Formula & Theory & Remark & Static dielectric constant \\
\hline
IGTO glass (Sn:Ga:In = 75:17:8) & DFT (r2SCAN) & a learned potential made the glass & 13.171 \\